TiNb2Os3 (P4/mmm) by r²SCAN → net magnetic moment 0.00 μB/formula unit
NaOsO3 (Pnma) by r²SCAN → total spin moment 0.00 μB/formula unit
NaSr2Fe2N3 (Cc) by r²SCAN → magnetic moment 0.00 μB per formula unit
Co2RhNiP2 (P-62m) by LDA → total magnetic moment 0.16 μB per formula unit